NbIrGe [Pnma], mobile electrons by r2SCAN+SOC (remark: The undoped crystal's own electrons and holes change the coefficient by 10 μV/K or more up to 10²¹ per cm³ at 300 K, up to 10²¹ at 600 K and up to 10²¹ at 900 K, and the second set's often at heavier doping and lower temperature too. Those values, of which some even have their sign reversed, hang on the overlap, and on giving electrons and holes the same relaxation time) → absolute Seebeck coefficient S(T = 300 K) at doping level N = 1e+18 cm⁻³ 1 μV/K, absolute Seebeck coefficient S(T = 300 K) at doping level N = 1e+19 cm⁻³ 1 μV/K, absolute Seebeck coefficient S(T = 300 K) at doping level N = 1e+20 cm⁻³ 0 μV/K, absolute Seebeck coefficient S(T = 300 K) at doping level N = 1e+21 cm⁻³ -3 μV/K
NpSbSe4 [C2/m] by r2SCAN+rVV10 → density of states at the Fermi level with spin-orbit coupling 0.48 per eV per atom
C15H22O2 [P21] by r2SCAN+rVV10 → distance between the nearest carbon and hydrogen atoms 1.09 Å, distance between the nearest carbon and oxygen atoms 1.21 Å, nearest-neighbour spacing d(C–C) 1.35 Å
chalcopyrite CdSiP₂, +1.5% biaxial strain in the (001) plane, other dimensions held by OFR2 → orientationally averaged effective hole mass (harmonic average) 0.273 m_e, strain energy 4.676 meV/atom, half-trace of the in-plane stress tensor (compression negative) 2.585 GPa; vs measured: unstrained CdSiP2 (chalcopyrite, I-42d): hole mass = 0.7 m_e
ordered ZnSe₀.₅Te₀.₅ [P4/mmm] by LDA (remark: without LO-TO splitting) → ω_max(Γ) 164 cm⁻¹
La3ScSe4 [Cmmm] by HSE06 → calculated band-gap energy 0.0 eV
Fe3AuO [Cmcm] by r²SCAN → maximum ρλ over the transport axes 24.7 ×10⁻¹⁶ Ω m², transport spin polarisation 62 %
ThNI [R-3m] by HSE06 → calculated Eg (direct) 2.87 eV
Rb2PrSmSe4 [P2/m] by r2SCAN+rVV10 (remark: 4f levels left out) → E_hull 2 meV/atom, theoretical density 5.04 g cm⁻³
TaCu₂Zn₃ [P4/mmm] by r²SCAN → average DOS within approximately ±0.2 eV of the Fermi level 0.341 states/eV per atom
CeAmZr₂O₇ [Imma] by r2SCAN+U → mean Bader atomic volume of cerium 17.4 Å^3, mean Bader atomic volume of americium 17.7 Å^3, mean Bader atomic volume of zirconium 10.1 Å^3, mean Bader atomic volume of oxygen 14.0 Å^3
Ca₄Sn₂S₃O₅ [Pm] by MACE-MPA-0 (machine-learned potential) → cell volume per atom 18 Å3/atom
C₁₀H₆As₄Se₄ [Fmmm] by HISS → calculated minimum direct band gap 0.842 eV
CsZn₂BO₃Cl₂ [R32], -1.5% biaxial strain in the (0001) plane by HSE06 → strain along the (0001) plane normal 1.889 %
La₄Pt [I4/m], neutral H in an interstitial position (Hᵢ), 25-atom cell by r2SCAN+D3(BJ)-ATM → average DOS within approximately ±0.4 eV of the Fermi level 1.142 states/eV per atom
ordered NbW₁.₅Mo₀.₅C₃ [Pmm2] by MS1 → average DOS within approximately ±0.4 eV of the Fermi level 0.449 states/eV per atom